{"compound": "Rh4PtIn5", "space_group": "P4/mmm", "method": "r2SCAN", "real part of the dielectric constant at a wavelength of 633 nm": -1.1, "imaginary part of the dielectric function at 633 nm": 13}
{"compound": "LaPtAu", "space_group": "C2/m", "method": "r2SCAN", "real part of the dielectric constant at a wavelength of 633 nm": 4.5, "imaginary part of the dielectric function at 633 nm": 13}
{"compound": "MgCoIr", "space_group": "Imma", "method": "r2SCAN", "real part of the dielectric constant at a wavelength of 633 nm": -4.6, "imaginary part of the dielectric function at 633 nm": 26}
{"compound": "Ga2Al5", "space_group": "C2/c", "method": "r2SCAN", "real part of the dielectric constant at a wavelength of 633 nm": -60, "imaginary part of the dielectric function at 633 nm": 24}
{"compound": "ScHf2Sb", "space_group": "Cmcm", "method": "r2SCAN", "real part of the dielectric constant at a wavelength of 633 nm": 2.9, "imaginary part of the dielectric function at 633 nm": 17}
{"compound": "Zr2Cu2Zn15", "space_group": "R-3m", "method": "r2SCAN", "real part of the dielectric constant at a wavelength of 633 nm": 0.43, "imaginary part of the dielectric function at 633 nm": 20}
{"compound": "HfTaAlC", "space_group": "P-6m2", "method": "r2SCAN", "real part of the dielectric constant at a wavelength of 633 nm": 2.8, "imaginary part of the dielectric function at 633 nm": 15}
{"compound": "La2AsS", "space_group": "P4/mmm", "method": "r2SCAN+rVV10", "real part of the dielectric constant at a wavelength of 633 nm": 5.2, "imaginary part of the dielectric function at 633 nm": 3.1}
{"compound": "La2Pt4InSi3", "space_group": "P-4m2", "method": "r2SCAN", "real part of the dielectric constant at a wavelength of 633 nm": -2.5, "imaginary part of the dielectric function at 633 nm": 11}
{"compound": "MnNi2Cu", "space_group": "P4/mmm", "method": "r2SCAN", "real part of the dielectric constant at a wavelength of 633 nm": -7.0, "imaginary part of the dielectric function at 633 nm": 31}
{"compound": "Hf3NiRh2InAl2", "space_group": "Amm2", "method": "r2SCAN", "real part of the dielectric constant at a wavelength of 633 nm": 5.8, "imaginary part of the dielectric function at 633 nm": 22}
{"compound": "Ca2In3Bi3", "space_group": "Pmmm", "method": "r2SCAN+rVV10", "real part of the dielectric constant at a wavelength of 633 nm": -18, "imaginary part of the dielectric function at 633 nm": 18}
{"compound": "Pt3AuB", "space_group": "C2/m", "method": "r2SCAN", "real part of the dielectric constant at a wavelength of 633 nm": -8.8, "imaginary part of the dielectric function at 633 nm": 16}
{"compound": "Cu2Au7", "space_group": "P-62m", "method": "r2SCAN", "real part of the dielectric constant at a wavelength of 633 nm": -9.1, "imaginary part of the dielectric function at 633 nm": 8.1}
{"compound": "HfIrPt", "space_group": "Cmcm", "method": "r2SCAN", "real part of the dielectric constant at a wavelength of 633 nm": 6.6, "imaginary part of the dielectric function at 633 nm": 19}
{"compound": "Rh2ZrGa", "space_group": "Fm-3m", "method": "r2SCAN", "real part of the dielectric constant at a wavelength of 633 nm": 7.5, "imaginary part of the dielectric function at 633 nm": 19}
{"compound": "LaCoBN", "space_group": "P4/nmm", "method": "r2SCAN", "real part of the dielectric constant at a wavelength of 633 nm": 5.6, "imaginary part of the dielectric function at 633 nm": 15}
{"compound": "La2RhPtGe4", "space_group": "Amm2", "method": "r2SCAN", "real part of the dielectric constant at a wavelength of 633 nm": 0.68, "imaginary part of the dielectric function at 633 nm": 14}
{"compound": "Y3Mg4Ni4", "space_group": "Immm", "method": "r2SCAN", "real part of the dielectric constant at a wavelength of 633 nm": -9.0, "imaginary part of the dielectric function at 633 nm": 17}
{"compound": "CaNiAs2", "space_group": "P4/nmm", "method": "r2SCAN", "real part of the dielectric constant at a wavelength of 633 nm": -8.9, "imaginary part of the dielectric function at 633 nm": 8.5}
{"compound": "Ir2FeGa", "space_group": "P4/mmm", "method": "r2SCAN", "real part of the dielectric constant at a wavelength of 633 nm": 14, "imaginary part of the dielectric function at 633 nm": 20}
{"compound": "Mg3Pd7Si4", "space_group": "C2/m", "method": "r2SCAN", "real part of the dielectric constant at a wavelength of 633 nm": -6.4, "imaginary part of the dielectric function at 633 nm": 19}
{"compound": "Na2CdSn", "space_group": "P63/mmc", "method": "r2SCAN", "real part of the dielectric constant at a wavelength of 633 nm": 16, "imaginary part of the dielectric function at 633 nm": 20}
{"compound": "Sr2TaIr4Ge3", "space_group": "P-4m2", "method": "r2SCAN", "real part of the dielectric constant at a wavelength of 633 nm": 1.0, "imaginary part of the dielectric function at 633 nm": 16}
{"compound": "Pd7Pt5", "space_group": "C2/m", "method": "r2SCAN", "real part of the dielectric constant at a wavelength of 633 nm": -22, "imaginary part of the dielectric function at 633 nm": 17}
{"compound": "BaRhCuSb2", "space_group": "P4/nmm", "method": "r2SCAN", "real part of the dielectric constant at a wavelength of 633 nm": -0.73, "imaginary part of the dielectric function at 633 nm": 7.8}
{"compound": "BaLa5Se6", "space_group": "C2/m", "method": "r2SCAN+rVV10", "real part of the dielectric constant at a wavelength of 633 nm": 0.31, "imaginary part of the dielectric function at 633 nm": 3.2}
{"compound": "YAu3Al7", "space_group": "R-3c", "method": "r2SCAN", "real part of the dielectric constant at a wavelength of 633 nm": 7.7, "imaginary part of the dielectric function at 633 nm": 33}
{"compound": "BaZnP", "space_group": "C2/m", "method": "r2SCAN+rVV10", "real part of the dielectric constant at a wavelength of 633 nm": 11, "imaginary part of the dielectric function at 633 nm": 6.2}
{"compound": "LuHfH4", "space_group": "P4/mmm", "method": "r2SCAN", "real part of the dielectric constant at a wavelength of 633 nm": 1.5, "imaginary part of the dielectric function at 633 nm": 11}
{"compound": "Mg3GaAl", "space_group": "Immm", "method": "r2SCAN", "real part of the dielectric constant at a wavelength of 633 nm": -24, "imaginary part of the dielectric function at 633 nm": 33}
{"compound": "Ba3Ag2Zn", "space_group": "P4/mmm", "method": "r2SCAN", "real part of the dielectric constant at a wavelength of 633 nm": 0.75, "imaginary part of the dielectric function at 633 nm": 5.6}